Calculated properties

According to DFT-r2SCAN, Pb₂BeSi₂O₇ (P4̄2₁m, #113) has a unit-cell volume of 311.5 Å³ and a number of atoms in the cell of 24.

According to r2SCAN+rVV10, ordered SnSe₀.₅S₀.₅ (R3m, #160) has a unit cell volume (hexagonal axes, 12 atoms) of 310.3 Å³.

At the r2SCAN+rVV10 level, Ta₂₄InSe₇ (P4mm, #99) shows a cell volume V of 591.7 Å³ and a number of formula units Z of 1.

At the DFT-PBE level, EuWO4 (I41/a) shows a volume of the conventional unit cell of 350.2 Å³, a number of atoms in the cell of 24 and a volume per atom of 14.59 Å³.

According to r2SCAN+SOC, TaAu (Cmme, #67) has a conventional cell volume (8 atoms) of 140.0 Å³ and a volume per atom of 17.51 Å³.

At the PET-OMat-S+D3(BJ) (machine-learned potential) level, AgBr₃ (R3̄m, #166) shows a cell volume V (hexagonal axes) of 364.4 Å³ and a number of atoms in the cell of 12.

At the r2SCAN+D3(BJ)-ATM+SOC level, ThIrSi₃ (I4mm, #107) shows a unit cell volume of 174.8 Å³ and a number of formula units Z of 2.

At the optB88-vdW level, SrPd₂As₂ (P4/nmm, #129) shows a unit-cell volume of 208.4 Å³ and a number of atoms in the cell of 10.

At the HSE06+D3 level, C₄H₈N₂O₃ (P2₁, #4) shows a unit-cell volume of 269.3 Å³ and a number of atoms in the cell of 34.

According to DFT-PBE, CdHgS₂ (R3m, #160) has a conventional cell volume (hexagonal axes) of 320.3 Å³ and a number of formula units Z of 3.

According to MACE-MPA-0 (machine-learned potential), Cd₂ZnHg₅S₆Se₂ (P1, #1) has a unit cell volume of 428.9 Å³, a number of formula units Z of 1 and a volume per atom of 26.81 Å³.

According to DFT-r2SCAN, MgHf2FeIr2Al2 (P-4m2) has a unit cell volume of 125.9 Å³ and a number of formula units Z of 1.

At the r2SCAN+rVV10+SOC level, Rb₂NaInBr₄ (P2/m, #10) shows a volume of the unit cell (8 atoms) of 282.5 Å³.

At the MACE-MPA-0 (machine-learned potential) level, ordered Rb₀.₅Na₂.₅As (P3m1, #156) shows a volume of the conventional unit cell (8 atoms) of 236.0 Å³ and a volume per atom of 29.50 Å³.

According to DFT-r2SCAN, Zn₂(C₂H₈N₂)(HPO₃)₂ (P2₁/c, #14) has a unit-cell volume of 490.6 Å³ and a number of formula units Z of 2.

According to DFT-r2SCAN, HfCr₂N (Amm2, #38) (remark: doubtful) has a unit-cell volume (8 atoms) of 114.3 Å³ and a volume per atom of 14.29 Å³.

At the DFT-HSE06 level, GeB₂O₅ (C2, #5) shows a unit cell volume (32 atoms) of 321.3 Å³.

At the DFT-r2SCAN level, Li₂PtH₂ (I4/mmm, #139) shows a unit cell volume of 99.10 Å³, a number of formula units Z of 2 and a volume per atom of 9.910 Å³.

According to DFT-HSE06, TaCoNiAl (F4̄3m, #216) (remark: doubtful: a missing or small moment may come from starting with too little spin, or none) has a cell volume of 205.5 Å³, a number of formula units Z of 4 and a volume per atom of 12.84 Å³.

At the AM05 level, Al₄PAs₃ (R3m, #160) shows a unit cell volume (hexagonal axes) of 536.8 Å³, a number of formula units Z of 3 and a volume per atom of 22.37 Å³.

According to rev-vdW-DF2, WPt₄S₇Se₃ (P3m1, #156) has a cell volume V (Z = 1) of 287.8 Å³.

According to MACE-MPA-0 (machine-learned potential), Zr₂Ru₃GeSi₃ (Amm2, #38) has a unit cell volume of 282.7 Å³ and a number of formula units Z of 2.

According to r2SCAN+SOC, La₂Ni₃Ga (P6̄m2, #187) has a unit cell volume (Z = 1) of 121.4 Å³.

According to PET-OMAD-S (machine-learned potential), CaPtO₃ (P6₃mc, #186) has a unit cell volume of 141.6 Å³, a number of formula units Z of 2 and a volume per atom of 14.16 Å³.